DFT results

hybrid DFT (HSE06) gives a neutral native Pb interstitial in PbZr3O8 (No. 121) (24-atom simulation cell) a calculated maximum gap around the Fermi energy of 2.440 eV and a calculated highest occupied to lowest unoccupied eigenvalue gap of 2.440 eV.
r²SCAN+rVV10 gives P42/mnm ZnF2(110) on R-3m RbErS2(0001), fit 3 an interface separation energy of 0.337 J/m^2, a shortest film–substrate distance of 2.74 angstrom and a dipole-induced potential shift at the interface of 2.88 eV.
DFT (PBEsol) predicts that CrSrF6 (No. 166) has a polycrystalline shear wave velocity of 2.198 km s⁻¹ and a Debye temperature from elastic constants of 318.1 K.
DFT (r2SCAN) predicts that VFeSb (F-43m) has a theoretical density of 7.56 g/cm³, an E_compound − E_competing phases of 66 meV per atom, an E_coh of 4.09 eV/atom and an electronic density of states at the Fermi level N(EF) of 0.22 per eV per atom.
HSE06+BSE predicts that Al2SrSi2O8 (No. 147) (in the BaAl2Si2O8 lattice) has a binding energy of the lowest Q = 0 exciton of 1.009 eV, a lowest optically allowed excitonic transition energy of 5.512 eV and a refractive index n at 589 nm with electron-hole interaction of 1.650. Experimentally, unstrained Al2SrSi2O8 (phase not stated) has a refractive index of 1.582 (at 589 nm, middle principal value).
DFT (r2SCAN) gives As2Se5 (No. 14) a heat of formation of -0.1 eV/atom.
r²SCAN and HSE06 predicts that Cr2MnSe4 (No. 227) has a frequency of the highest polar LO mode of 288 cm-1.
DFT (PBEsol) gives FeLuSr2O6 (No. 225) ((001) plane strained biaxially by +1%) (remark: not the ground state) a highest spin moment of any atom of 2.344 μ_B, an elastic strain energy of 2.272 meV per atom and an average in-plane stress (tensile positive) of 3.194 GPa.
DFT (r2SCAN) predicts that GdHSe (No. 187) has a mean energy of the filled selenium 4p states measured from the valence band edge of -2.23 eV.
r²SCAN with HSE06 band edges predicts that a missing N atom in SrS2C2N2 (No. 15) (remark: further charges may be stable) has a N_unpaired (q = +1) of 0.00, a N_unpaired (q = 0) of 1, a N_unpaired (q = -2) of 1 and a N_unpaired (q = -3) of 0.00.
DFT (r2SCAN) gives ScCuBaSe3 (No. 63) a frequency ω of the strongest infrared-active mode of 146 cm-1, an intensity of the strongest IR band of 711 km/mol, a total IR intensity of 2052 km/mol and a frequency of the highest polar LO mode of 263 cm-1.
r²SCAN+U gives NaMoO8P2 (No. 19) a second-order elastic constant C11 of 110 GPa, a second-order elastic constant C12 of 23.9 GPa, a second-order elastic constant C13 of 36.0 GPa, a second-order elastic constant C22 of 32.5 GPa, a second-order elastic constant C23 of 13.1 GPa and a second-order elastic constant C33 of 67.5 GPa.
DFT (r2SCAN) predicts that the (111) surface of MnPtB (Cmcm) has an E_surf of 1.6 J/m^2.
r²SCAN+rVV10 gives La4SbP3 (No. 47) an EFG Vzz (Sb) of -2.72 ×10²¹ V/m², a (Vxx − Vyy)/Vzz at the Sb site of 0.82, a Sb quadrupolar coupling magnitude of 35.7 MHz and a highest-frequency Sb NQR line of 9.74 MHz.
r²SCAN shifted to the HSE06 gap predicts that triclinic Na4P4O12·4H2O has an index of refraction at 589 nm for light polarized 40° from the c-axis of 1.47, a RI at 589 nm (vibration direction 35° from a) of 1.48 and a refractive index at 589 nm for light polarized at 37° to b of 1.50.
DFT (r2SCAN) predicts that Au11PdSr (No. 12) has an intraband plasma frequency of 5.00 eV, a Fermi velocity vF (rms) of 8.44 ×10⁵ m/s, a figure of merit ρ0λ of 17.6 ×10⁻¹⁶ Ω m², a lowest Drude plasma frequency of 4.11 eV, an ωp,max of 5.41 eV and a ρλ along the most favorable axis of 15.5 ×10⁻¹⁶ Ω m².